| Formula | Space group | Method | Result |
|---|---|---|---|
| N8Si3Sn3 | R3, no. 146 | DFT-PBEsol | unit cell volume (hexagonal axes) 510.1 Å³; number of formula units Z 3 |
| CoSiTa | F-43m, no. 216 | SevenNet-0 (machine-learned potential) | unit cell volume 178.5 Å³; number of formula units Z 4 |
| GeO6Th2 | I41/acd, no. 142 | DFT-r2SCAN | unit cell volume (72 atoms) 961.9 Å³ |
| C2GeRe4SiY2 | Amm2, no. 38 | DFT-r2SCAN | unit cell volume 316.2 Å³; number of atoms in the cell 20; volume per atom 15.81 Å³ |
| N2NaV | Fd-3m, no. 227 | DFT (LDA) | unit cell volume 525.0 Å³; number of atoms in the cell 32 |
| Ge2SbAsSe5 | P3m1 | rev-vdW-DF2 | unit cell volume 215.2 Å³; number of atoms in the cell 9; volume per atom 23.91 Å³ |
| AlBiCdTe | Pmn21, no. 31 | DFT-r2SCAN | unit cell volume (8 atoms) 267.7 Å³ |
| 2H-Ag | - | DFT-r2SCAN | unit cell volume (2 atoms) 34.68 Å³ |
| BeSe3Zn2 | P3m1, no. 156 | DFT-r2SCAN | unit cell volume (Z = 1) 125.4 Å³ |
| In5Te | Cm, no. 8 | r2SCAN+rVV10 | unit cell volume (12 atoms) 338.6 Å³ |
| Sc2RuNi | P4/mmm | DFT-r2SCAN | unit cell volume (4 atoms) 63.82 Å³ |
| Al2CoMn | I4/mmm, no. 139 | DFT-PBE | unit cell volume (8 atoms) 99.92 Å³; volume per atom 12.49 Å³ |
| CdHgSSe | R3m | Stillinger-Weber (force field) | unit cell volume (hexagonal axes) 316.4 Å³; number of atoms in the cell 12; volume per atom 26.37 Å³ |
| CuIrO2 | R-3m, no. 166 | DFT-HSE06 | unit cell volume (hexagonal axes, Z = 3) 145.9 Å³ |
| AlAs3Ga3Sb | Pmm2, no. 25 | PET-MAD-S 1.6 (machine-learned potential) | unit cell volume 194.3 Å³; number of formula units Z 1; volume per atom 24.29 Å³ |
| SiGe | P-6m2 | DFT-r2SCAN | unit cell volume 85.27 Å³; number of formula units Z 2; volume per atom 21.32 Å³ |